First-principles data

Formula & Symmetry & System & Method & Remark & Result \\
\hline
SnGe$_{3}$Si$_{8}$ & P3m1, No. 156 & - & DFT-PBEsol & - & min. optical phonon freq. at Γ (imag. as negative) 46.58 cm⁻¹ \\
gamma-phosphorus(V) nitride & - & - & DFT (r2SCAN) & - & P 3p orbital occupancy per atom 1.4; barycentre of the filled part of the P 3p band referenced to the valence band edge E$_{v}$ -7.22 eV; N 2p orbital occupancy per atom 4.1; barycentre of the filled part of the N 2p band referenced to the valence band edge E$_{v}$ -4.38 eV \\
Cu3AgGa2Al2Te8 & C2 & +1.6% biaxial strain in the (001) plane & PBEsol0 & - & calculated band gap 1.42 eV \\
B1 indium(II) selenide & - & +3% uniaxial strain along [001] & PET-OMAD-S (machine-learned potential) & - & total energy per atom referenced to zero strain 3.811 meV per atom; axial stress under uniaxial loading (tensile positive) 1.569 GPa \\
2H-MoSeS & P63mc & holes & HSE06+SOC & - & maximum S²σ/τ at 300 K 3.8 ×10¹⁰ W/(m K² s); maximum S²σ/τ at 600 K 12 ×10¹⁰ W/(m K² s); maximum S²σ/τ at 900 K 25 ×10¹⁰ W/(m K² s) \\
Ta3V3Pt2 & Pmm2 & - & DFT (r2SCAN) & - & total spin magnetic moment with spin-orbit coupling 0.52 μB per formula unit \\
NaPt$_{3}$B & P6/mmm, No. 191 & - & DFT (r2SCAN) & - & resistivity × MFP, worst axis 14.0 ×10⁻¹⁶ Ω m² \\
HfZrO & P2$_{1}$/c, No. 14 & - & RPBE & −0.62 eV on another face & H adsorption energy (RPBE) -0.95 eV \\
NaLa$_{5}$S$_{8}$ & I-4, No. 82 & - & r²SCAN shifted to the HSE06 gap & - & static index of refraction (electronic only) 2.56; electronic contribution to the dielectric constant 6.57; index of refraction at 589 nm 2.74; double refraction at long wavelengths 0.025; birefringence at 589 nm 0.026; Abbe number V$_{d}$ 11 \\
FrSb$_{2}$S$_{4}$ & P-1, No. 2 & - & r²SCAN+rVV10 & - & electron effective mass along a direction 13° from [100] 0.26 m0; electron effective mass along a direction 12° from [011] 1.4 m0; electron effective mass along a direction 16° from [1−11] 2.5 m0 \\
beta-RbNdMo$_{2}$O$_{8}$ & - & Nd vacancy defect (v$_{\mathrm{Nd}}$) & r²SCAN with HSE06 band edges & further charges may be stable; 4f levels left out & (-2/-3) CTL above the VBM 2.54 eV; (-2/-3) CTL below the CBM 2.59 eV \\
Y3Bi2P & P-3m1 & - & hybrid DFT (HSE06) & - & calculated band gap 0.00 eV \\
SrAu$_{2}$Al$_{2}$ & I4/mmm, No. 139 & - & DFT (r2SCAN) & - & N(E$_{F}$) 0.47 per eV per atom \\
Pb$_{2}$SnS$_{3}$ & Pmmn, No. 59 & - & DFT (r2SCAN) & - & average volume per atom 26.6 A^3/atom \\
hexagonal magnesium (10-10) contact on orthorhombic Ag$_{2}$BaSnS$_{4}$ (010) & - & - & r²SCAN+rVV10 with HSE06 band edges & this method failed a lab check: a barrier's change between two metals on one substrate & electron injection barrier 0.721 eV; hole injection barrier 0.600 eV \\
MgTi$_{2}$O$_{2}$(PO$_{4}$)$_{2}$ & P2$_{1}$/c, No. 14 & Cl on the O site (Cl$_{\mathrm{O}}$), site 4e at 0.23 0.16 1.0 & r²SCAN with HSE06 band edges & further charges may be stable & FWHM at 300 K of the luminescence from hole capture by a centre of charge 0 0.72 eV \\